[HSE06] 4H-silicon carbide, N-P pair (NC–PSi) (remark: shallow levels aren't counted): highest charge state in which the defect is stable = 2 e, most negative thermodynamically stable charge state = 0 e